Computed values

crystal & space group & functional & result \\
\hline
AgSbSe$_2$F$_6$ & C2/c & DFT-r2SCAN & average Bader charge of Ag 0.74 e; average Bader charge of Sb 3.39 e; average Bader charge of Se 0.10 e; average Bader charge of F -0.72 e \\
LaScPd2Ge2 & P-3m1 & DFT-r2SCAN & average Bader charge of La 1.59 e; average Bader charge of Sc 1.61 e; average Bader charge of Pd -0.98 e; average Bader charge of Ge -0.62 e \\
Gd$_7$YO$_{12}$ & I2$_1$2$_1$2$_1$ & DFT-r2SCAN & average Bader charge of Gd 2.12 e; average Bader charge of Y 2.21 e; average Bader charge of O -1.42 e \\
CsNiRhBr6 & P312 & r²SCAN+U+rVV10 & average Bader charge of Cs 0.87 e; average Bader charge of Ni 1.02 e; average Bader charge of Rh 0.74 e; average Bader charge of Br -0.44 e \\